DFT results

K₄Er(P₃O₉)₂Cl·3H₂O in P6₃/m by DFT-r2SCAN → mean atoms-in-molecules (AIM) charge on K 0.89 e, mean atoms-in-molecules (AIM) charge on Er 2.35 e, mean atoms-in-molecules (AIM) charge on H 0.63 e, mean atoms-in-molecules (AIM) charge on P 3.84 e, mean atoms-in-molecules (AIM) charge on O -1.52 e, mean atoms-in-molecules (AIM) charge on Cl -0.83 e
YbTe₂ in P4/nmm by r2SCAN+rVV10 → mean atoms-in-molecules (AIM) charge on Yb 1.58 e, mean atoms-in-molecules (AIM) charge on Te -0.79 e
Na₄CrTi₃S₈ in R3m by DFT-r2SCAN → mean atoms-in-molecules (AIM) charge on Na 0.86 e, mean atoms-in-molecules (AIM) charge on Cr 1.43 e, mean atoms-in-molecules (AIM) charge on Ti 1.73 e, mean atoms-in-molecules (AIM) charge on S -1.26 e
Ni₂MnCl₆ in C2/m by r2SCAN+U+rVV10 → mean atoms-in-molecules (AIM) charge on Ni 1.17 e, mean atoms-in-molecules (AIM) charge on Mn 1.44 e, mean atoms-in-molecules (AIM) charge on Cl -0.63 e
CoIrZnGe in F-43m by DFT-r2SCAN → mean atoms-in-molecules (AIM) charge on Co 0.17 e, mean atoms-in-molecules (AIM) charge on Ir -1.09 e, mean atoms-in-molecules (AIM) charge on Zn 0.52 e, mean atoms-in-molecules (AIM) charge on Ge 0.40 e
MoRh6In in P4/mmm by DFT-r2SCAN → mean atoms-in-molecules (AIM) charge on Mo 1.10 e, mean atoms-in-molecules (AIM) charge on Rh -0.31 e, mean atoms-in-molecules (AIM) charge on In 0.78 e
Y5Ir4Ge10 in P4/mbm by DFT-r2SCAN → mean atoms-in-molecules (AIM) charge on Y 1.72 e, mean atoms-in-molecules (AIM) charge on Ir -1.38 e, mean atoms-in-molecules (AIM) charge on Ge -0.31 e
ZnRh3O6 in Cmmm by DFT-r2SCAN → mean atoms-in-molecules (AIM) charge on Zn 1.37 e, mean atoms-in-molecules (AIM) charge on Rh 1.46 e, mean atoms-in-molecules (AIM) charge on O -0.96 e
Ti₂Ta₃B₆ in Cmmm by DFT-r2SCAN → mean atoms-in-molecules (AIM) charge on Ti 1.41 e, mean atoms-in-molecules (AIM) charge on Ta 1.17 e, mean atoms-in-molecules (AIM) charge on B -1.06 e
FrGdSe2 in R-3m by r2SCAN+rVV10 → mean atoms-in-molecules (AIM) charge on Fr 0.78 e, mean atoms-in-molecules (AIM) charge on Gd 1.88 e, mean atoms-in-molecules (AIM) charge on Se -1.33 e
Li₃MnRuO₆ in C2 by r2SCAN+U → mean atoms-in-molecules (AIM) charge on Li 0.91 e, mean atoms-in-molecules (AIM) charge on Mn 1.98 e, mean atoms-in-molecules (AIM) charge on Ru 2.09 e, mean atoms-in-molecules (AIM) charge on O -1.13 e
Y₅Pd₂Bi in I4/mcm by DFT-r2SCAN → mean atoms-in-molecules (AIM) charge on Y 1.40 e, mean atoms-in-molecules (AIM) charge on Pd -2.31 e, mean atoms-in-molecules (AIM) charge on Bi -2.14 e
ScHfFe₄ in F-43m by DFT-r2SCAN → mean atoms-in-molecules (AIM) charge on Sc 1.44 e, mean atoms-in-molecules (AIM) charge on Hf 1.23 e, mean atoms-in-molecules (AIM) charge on Fe -0.67 e
La₄Co₄Ga in C2/m by DFT-r2SCAN → mean atoms-in-molecules (AIM) charge on La 1.06 e, mean atoms-in-molecules (AIM) charge on Co -0.90 e, mean atoms-in-molecules (AIM) charge on Ga -0.64 e
Zr₃Fe₇B₂ in R-3m by DFT-r2SCAN → mean atoms-in-molecules (AIM) charge on Zr 1.43 e, mean atoms-in-molecules (AIM) charge on Fe -0.36 e, mean atoms-in-molecules (AIM) charge on B -0.90 e
Cs₃PbHg₂Cl₉ in P-3m1 by r2SCAN+rVV10 → mean atoms-in-molecules (AIM) charge on Cs 0.89 e, mean atoms-in-molecules (AIM) charge on Pb 1.32 e, mean atoms-in-molecules (AIM) charge on Hg 0.95 e, mean atoms-in-molecules (AIM) charge on Cl -0.65 e